First-principles data

With r2SCAN shifted to the HSE06 gap, we obtain for Li3DyEr2S6 (C2/m) a refractive index at 589 nm (perpendicular to the ab plane) of 2.36, a refractive index at 589 nm (along b) of 2.47 and a refractive index at 589 nm (along a) of 2.47. Calculations on RbK(OH)2 (I4/m) with r2SCAN yield a formation energy of -1.4 eV per atom. With r2SCAN, we obtain for Zr6RuO (P-1) a volume of 19 Å³ per atom. Calculations on RhPt6Zn (P4/mmm) with r2SCAN yield an interband ε2 (3 eV) of 13 and an interband ε2 (5 eV) of 5.3. Calculations on the hexagonal Sr(10-11)/cubic CsPbBr3(100) interface with r2SCAN+rVV10 yield a shortest distance across of 3.00 Å. Calculations on Ba3MnPaS6 (R-3c) with r2SCAN+rVV10 yield a formation energy of -2.1 eV per atom. With r2SCAN+U, we obtain for Rb2KMoO4 (C2) a distance to the next valence band of its spin of 2.80 eV. With r2SCAN, we obtain for CuGaGeS4 (I-4) a static dielectric constant of 10. Calculations on trigonal TiSe2(0001) deposited on monoclinic Sc2Si2O7(110) with r2SCAN+rVV10 with HSE06 band edges (remark: this method failed a lab check: a barrier's change between two metals on one substrate) yield an electron barrier of 3.34 eV and a hole barrier of 3.04 eV. Calculations on MgZr2Mo (P4/mmm) with r2SCAN yield a formation energy of 0.0 eV per atom. With r2SCAN+rVV10, we obtain for Ba2SrPd4Sb3 (P-4m2) an electrons per atom (filled shells, Ba 5p) of 6.0, a band centre from the Fermi level (filled shells, Ba 5p) of -13.69 eV, an electrons per atom (filled shells, Pd 4d) of 9.5, a band centre from the Fermi level (filled shells, Pd 4d) of -3.02 eV, an electrons per atom (filled shells, Sb 5s) of 1.7 and a band centre from the Fermi level (filled shells, Sb 5s) of -9.62 eV. With r2SCAN+rVV10 shifted to the HSE06 gap, we obtain for Cs2RbMgCl5 (Immm) a refractive index at 589 nm (along a) of 1.64, a refractive index at 589 nm (along b) of 1.63 and a refractive index at 589 nm (along c) of 1.65. Calculations on C28H32Cl2MnN8O2 (P-1) with r2SCAN+rVV10 yield a bulk over shear modulus of 2.22, a longitudinal sound speed of 3.90 km/s, a transverse sound speed of 2.07 km/s, a mean sound speed of 2.31 km/s, a Debye temperature of 323 K and a minimum lattice thermal conductivity of 0.98 W/(m K). Calculations on a-Si61C11N23O5 (2.734 g/cm3) with r2SCAN+rVV10 (remark: a learned potential made the glass) yield a Young's modulus of 184.814 GPa, a mean bond length of 1.981 Å, a formation energy of -0.442 eV/atom and a pressure of -0.163 GPa. Calculations on CaNi2Si3 (C2/m) with r2SCAN yield a reflectance (450 nm) of 47 %, a reflectance (550 nm) of 51 %, a reflectance (633 nm) of 51 % and a reflectance (650 nm) of 51 %. Calculations on Bi2Co2O7 (Fd-3m) with HSE06 yield a theoretical band gap of 0.3 eV. Calculations on Hf2GaBi3 (P-4m2) with r2SCAN yield a permittivity at 633 nm (ε1) of 10 and a permittivity at 633 nm (ε2) of 18. Calculations on NbNi2Ir (P4/mmm) with r2SCAN yield a mean Bader basin volume (Nb) of 11.8 Å³, a mean Bader basin volume (Ni) of 11.4 Å³ and a mean Bader basin volume (Ir) of 17.8 Å³. Calculations on Pb2HgF6 (Immm) with HSE06 yield a theoretical least direct gap of 4.43 eV, a theoretical band gap with spin-orbit coupling of 4.08 eV and a theoretical least direct gap with spin-orbit coupling of 4.35 eV. With r2SCAN with spin–orbit coupling, we obtain for positive charge carriers (holes) in BiGaZrO5 (C2/c) a highest power factor over relaxation time (300 K) of 12 ×10¹⁰ W/(m K² s), a highest power factor over relaxation time (600 K) of 26 ×10¹⁰ W/(m K² s) and a highest power factor over relaxation time (900 K) of 33 ×10¹⁰ W/(m K² s). With r2SCAN+rVV10 with HSE06 band edges, we obtain for rhombohedral Sr3V2O8(01-12) on top of tetragonal CdZnTe2(100) [zincblende (110)] a valence offset (film less substrate) of -2.76 eV and a conduction offset (film less substrate) of 0.947 eV. Calculations on SrLa3Mn3CrO12 (R3) with r2SCAN+U and HSE06 yield an electronic permittivity of 9.24, an ionic permittivity of 23.1, a refractive index of 3.04, a birefringence of 0.401, a reflectance below the gap of 0.255 and an electronic polarisability of 41.1 Å³ per formula unit. With PBEsol+DMFT at 600 K with a fixed double counting, paramagnetic, we obtain for Co6RhPt (P-6m2) a paramagnet's gap by DMFT of 0.0 eV, a mass enhancement by DMFT of 2.20, an electronic heat capacity coefficient γ by DMFT, per formula unit of 128.0 mJ/(mol K²), a largest instantaneous local moment along one axis by DMFT of 1.67 μB and a paramagnet's largest lasting local moment along one axis by DMFT of 0.90 μB. With r2SCAN, we obtain for Cs3Mg2H7 (I4/mmm) an energy above hull of 35 meV/atom, a cohesive energy of 2.13 eV/atom and a density of 3.55 g/cm³.